Calculated properties

- Ge3Si [R3m]: GGA-PBE conventional cell volume (hexagonal axes) 276.0 Å³, number of formula units Z 3, volume per atom 23.00 Å³
- Li2LuHfN3 [R3m]: r²SCAN volume of the unit cell (hexagonal axes) 229.9 Å³, number of formula units Z 3
- TiFePd2 [I4/mmm]: HSEsol unit cell volume 113.0 Å³, number of atoms in the cell 8
- Ni4ZnO5 [C2/m]: r²SCAN (remark: not the ground state) unit cell volume 185.4 Å³, number of atoms in the cell 20, volume per atom 9.268 Å³
- TaMoRhPt [Pmmm]: r²SCAN cell volume V (Z = 1) 61.20 Å³
- LaAgSb [P63/mmc]: GGA-PBEsol cell volume 153.8 Å³, number of atoms in the cell 6
- PbSiGe2 [P-4m2]: SevenNet-0 (machine-learned potential) (remark: doubtful: it relaxed to a cell whose proportions differ from the given one's by over 8%) unit cell volume 441.5 Å³, number of formula units Z 4
- Ruddlesden-Popper Sr3Fe2O6: HSE unit-cell volume (Z = 2) 302.9 Å³
- tetragonal thulium pyrogermanate: r²SCAN volume of the unit cell (44 atoms) 554.4 Å³
- BaCdOPo [P6_3mc]: PET-MAD-S 1.6 (machine-learned potential) unit-cell volume (8 atoms) 232.3 Å³
- monoclinic Gd2MoO6: r2SCAN+U cell volume V 951.8 Å³, number of formula units Z 8
- Li2IrWO6 [R-3]: PET-OMat-S (machine-learned potential) unit cell volume (hexagonal axes) 312.9 Å³, number of formula units Z 3